Calculated properties

With PBEsol, we obtain for the (112) surface of Li4RuH5 [I4/m] a surface energy of 0.7 J/m2. Calculations on the (221) surface of cubic Au3Cd [Pm-3m] with r2SCAN (remark: perhaps lowered by a distortion) yield a surface energy of 0.8 J/m2. With r2SCAN, we obtain for the (110) surface of tetragonal Ge5H8N4S10Zn2 [I-4] a surface energy of 0.2 J/m2. Calculations on the (100) surface of orthorhombic As3Ca3Ga [Pnma] with r2SCAN (remark: may be polar) yield a surface energy of 1.0 J/m2. Calculations on the (100) surface of tetragonal Ir2Si2Sr [I4/mmm] (t_film = 12.3 Å) with PET-OMat-S (machine-learned potential) yield a surface energy of 1.5 J/m2. With r2SCAN, we obtain for the (110) surface of cubic Be4N4Si [P-43m] a surface energy of 2.1 J/m2. With r2SCAN, we obtain for the (100) surface of Ta4WMn [P4/mmm] (ending in half a plane of Ta2W over Ta2Mn) a surface energy of 3.4 J/m2. Calculations on the (121) surface of orthorhombic Au2Mg3Tm [Pmc2_1] with r2SCAN yield a surface energy of 1.0 J/m2. Calculations on the (112) surface of tetragonal Al2Ge5Ir2Os [I4/mmm] with r2SCAN yield a surface energy of 1.4 J/m2. Calculations on the (100) surface of SrIr2Ge2 [I4/mmm] (4.2 Å film) with rVV10 (remark: doubtful: it includes the strain energy of another functional's geometry) yield a surface energy of 1.4 J/m2. Calculations on the (0001) surface of trigonal FHf4In2N8Na3 [P3m1] with r2SCAN (remark: may be polar) yield a surface energy of 1.1 J/m2. Calculations on the (20-1) surface of monoclinic CMn2Si2Y2 [C2/m] (outermost layer a half-occupied layer of C, subsurface Y) with r2SCAN yield a surface energy of 2.0 J/m2. With r2SCAN, we obtain for the (101) surface of perovskite calcium metastannate a surface energy of 1.4 J/m2. Calculations on the (203) surface of HfNb8 [C2/m] (ending in HfNb8 over HfNb8) with r2SCAN yield a surface energy of 2.2 J/m2. With r2SCAN, we obtain for the (331) surface of rock-salt indium(II) selenide a surface energy of 0.1 J/m2. With HSE06, we obtain for the (001) surface of monoclinic InLiO6Si2 [C2/c] (t_film = 5.1 Å) a surface energy of 1.3 J/m2. With r2SCAN, we obtain for the (0001) surface of KLa4P3Te2 [R-3m] a surface energy of 0.5 J/m2. With r2SCAN, we obtain for the (41-50) surface of hexagonal LaB3O6 (lanthanum metaborate) [P6_3] a surface energy of 0.6 J/m2. With LDA, we obtain for the (001) surface of tetragonal Ga6Ir4Y [I-42m] (t_film = 13.8 Å) (remark: doubtful: it includes the strain energy of another functional's geometry) a surface energy of 2.0 J/m2. With r2SCAN, we obtain for the (010) surface of orthorhombic O9Te2V2 [Fdd2] (outermost layer O, subsurface O and V) a surface energy of 0.4 J/m2. With r²SCAN+rVV10, we obtain for the (001) surface of PbAl2TiO6 [C2/c] (11.1 Å film) a surface energy of 1.1 J/m2. With HSE06, we obtain for the (100) surface of orthorhombic Mg2N3Ta [Cmc2_1] (t_film = 15.2 Å) a surface energy of 1.2 J/m2. With r2SCAN, we obtain for the (111) surface of HfZrO4 [P21] a surface energy of 1.4 J/m2. With HSE03, we obtain for the (0001) surface of hexagonal CaCu3Mg3 [P6_3/m] (t_film = 4.2 Å) (remark: doubtful: it includes the strain energy of another functional's geometry) a surface energy of 0.8 J/m2.